Calculations on (NH$_4$)$_4$(CO$_3$)(HCO$_3$)$_2$·H$_2$O (space group Fmm2) with r²SCAN+rVV10 shifted to the HSE06 gap yield a lowest photon energy with direct absorption coefficient α$_{dir}$ ≥ 1 μm⁻¹ of 7.59 eV, a calculated blueshift of the absorption onset from the bandgap of 0.88 eV, a lowest photon energy with direct absorption coefficient α$_{dir}$ ≥ 10 μm⁻¹ of 8.38 eV, an α$_{direct}$ at λ = 589 nm of 0.00 per μm and a η$_{max}$ of an ideal 0.5 μm thick solar cell (direct transitions only) of 0.0 %. Calculations on Ba2P2O7 (space group Pnma) with r²SCAN shifted to the HSE06 gap yield a lowest photon energy with direct absorption coefficient α$_{dir}$ ≥ 1 μm⁻¹ of 7.75 eV, a calculated blueshift of the absorption onset from the bandgap of 0.78 eV, a lowest photon energy with direct absorption coefficient α$_{dir}$ ≥ 10 μm⁻¹ of 8.62 eV, an α$_{direct}$ at λ = 589 nm of 0.00 per μm and a η$_{max}$ of an ideal 0.5 μm thick solar cell (direct transitions only) of 0.0 %. Calculations on La$_4$NS$_3$Cl$_3$ (space group P6$_3$mc) with r²SCAN shifted to the HSE06 gap yield a lowest photon energy with direct absorption coefficient α$_{dir}$ ≥ 1 μm⁻¹ of 4.15 eV, a calculated blueshift of the absorption onset from the bandgap of 0.11 eV, a lowest photon energy with direct absorption coefficient α$_{dir}$ ≥ 10 μm⁻¹ of 4.35 eV, an α$_{direct}$ at λ = 589 nm of 0.00 per μm and a η$_{max}$ of an ideal 0.5 μm thick solar cell (direct transitions only) of 0.0 %. Calculations on C$_6$H$_8$Li$_2$O$_{10}$S$_2$ (space group P-1) with r²SCAN+rVV10 shifted to the HSE06 gap yield a lowest photon energy with direct absorption coefficient α$_{dir}$ ≥ 1 μm⁻¹ of 5.10 eV, a calculated blueshift of the absorption onset from the bandgap of 0.00 eV, a lowest photon energy with direct absorption coefficient α$_{dir}$ ≥ 10 μm⁻¹ of 5.11 eV, an α$_{direct}$ at λ = 589 nm of 0.00 per μm and a η$_{max}$ of an ideal 0.5 μm thick solar cell (direct transitions only) of 0.0 %.